{"formula": "NaLiB2C2", "sg": "P-3m1", "case": "3 + 3 superlattice", "xc": "SevenNet-l3i5 (machine-learned potential)", "formation energy per atom [eV atom⁻¹]": -0.24}
{"formula": "AlFO", "sg": "P4_12_12", "xc": "HSE06", "computed smallest valence-to-conduction band separation at the same k-point [eV]": 7.12, "computed band gap in the presence of spin-orbit coupling [eV]": 7.12}
{"formula": "CsAlH4", "sg": "Pnma", "xc": "r2SCAN", "splitting of the top two valence bands [eV]": 0.00}
{"formula": "NTi4V", "sg": "Cmc2_1", "xc": "r2SCAN", "plasma frequency ωp [eV]": 1.99, "Fermi-surface rms average of vF [×10⁵ m/s]": 1.67, "bulk resistivity × electron mean free path [×10⁻¹⁶ Ω m²]": 23.9, "minimum plasma frequency [eV]": 1.66, "ħω_p (max) [eV]": 2.48, "figure of merit ρλ along the optimal transport axis [×10⁻¹⁶ Ω m²]": 17.3}
{"formula": "LuTeAt", "sg": "Pmmn", "xc": "r2SCAN+rVV10", "average QTAIM charge of Lu [e]": 1.82, "average QTAIM charge of Te [e]": -1.22, "average QTAIM charge of At [e]": -0.61}
{"formula": "RbNdW2O8", "sg": "C2/c", "case": "(110) surface, ending in O over 2 O", "xc": "r2SCAN", "shift of the outer O atoms toward the vacuum, relative to the slab midplane [angstrom]": 0.06}
{"formula": "Mg30MnO32Zn", "sg": "P4/mmm", "xc": "r2SCAN+U", "cell volume per atom [Å3/atom]": 9.4}
{"formula": "SrCuGa2Si", "sg": "Imm2", "xc": "r2SCAN", "real dielectric function ε1(633 nm)": 6.4, "Im(ε) at 633 nm": 18}
{"formula": "Au5MgSr (100) surface", "sg": "I-4m2", "case": "10.7-Å-thick slab", "xc": "mBEEF", "E_vac − EF [eV]": 4.52}
{"formula": "Ag2CO3", "sg": "P21/m", "case": "Ag 3d5/2 core level", "xc": "HSE06", "core-electron binding energy (CEBE) measured from the VB top [eV]": 365.07}
{"formula": "NbNi2ScSn2", "sg": "R3m", "xc": "r2SCAN", "remark": "signs depend on the cell's orientation", "optical-phonon contribution to the Pockels tensor element r33 [pm/V]": 0.62, "optical-phonon contribution to the Pockels tensor element r22 [pm/V]": -0.50, "optical-phonon contribution to the Pockels tensor element r13 [pm/V]": -0.12, "optical-phonon contribution to the Pockels tensor element r51 [pm/V]": -0.28}
{"formula": "BaF6MgNi", "sg": "P-31c", "xc": "r2SCAN+U", "cell volume per atom [Å3/atom]": 15.1}